First-principles data

Cu5 Sn7(101) surface (No. 107) by BEEF-vdW, on RPBE's structures => adsorption energy ΔE_H calculated with the BEEF-vdW functional 0.23 eV
O1 Pb2 Zr6(101) surface (No. 128) by BEEF-vdW, on RPBE's structures => adsorption energy ΔE_H calculated with the BEEF-vdW functional -1.08 eV